[r²SCAN with HSE06 band edges] tetragonal Mg₃CaSiN₄ in No. 88, substitutional Sm on the Ca site (remark: further charges may be stable; 4f levels left out): transition level above valence band (+1/0) = 3.18 eV, transition level below conduction band (+1/0) = 0.53 eV
[r²SCAN with HSE06 band edges] scheelite-type zirconium orthosilicate, Si-on-Zr antisite (remark: further charges may be stable): transition level above valence band (+3/+2) = 1.01 eV, transition level below conduction band (+3/+2) = 4.97 eV, transition level above valence band (+2/0) = 1.55 eV, transition level below conduction band (+2/0) = 4.43 eV, transition level above valence band (0/-1) = 4.50 eV, transition level below conduction band (0/-1) = 1.48 eV
[DD-RSH-CAM] orthorhombic IrPTe in No. 61, P monovacancy: transition level above valence band (+1/0) = 0.79 eV, transition level below conduction band (+1/0) = 0.55 eV
[HSE06 hybrid DFT] low-temperature WLa₂O₆, substitutional Zr on the La site, on the 4a site, fractional coordinates 0.07, 0.08, 0.92 (remark: further charges may be stable): transition level above valence band (+2/+1) = 1.05 eV, transition level below conduction band (+2/+1) = 3.69 eV, transition level above valence band (+1/0) = 3.92 eV, transition level below conduction band (+1/0) = 0.83 eV